Calculated properties

formula; symmetry; theory; electronic heat capacity coefficient [mJ/(mol K²)]
Hf4Ni4BiSb3; Fmm2; PBEsol+DMFT; 16.87